Calculations on MgZrRh (Pnma) with GGA-PBEsol yield an average volume per atom of 17.8 Å3/atom.
With r²SCAN+SOC, we obtain for TiTaC (I41md) an average volume per atom of 13.4 Å3/atom.